Computed values

We ran r2SCAN+rVV10 on amorphous Se-As-S (25 at.% As and 5 at.% S, balance Se) (remark: a learned potential made the glass) and found that its harmonic vibrational heat capacity per unit mass at 500 K is 0.323 J/g·K and its harmonic vibrational heat capacity per unit mass at 600 K is 0.325 J/g·K.